NaBiS<sub>2</sub> (P4<sub>1</sub>2<sub>1</sub>2) / HSE06 with spin-orbit coupling / E<sub>g</sub>,dir − E<sub>g</sub> (HSE06+SOC): 0.01 eV / HSE06 band gap reduction due to spin-orbit coupling: 0.72 eV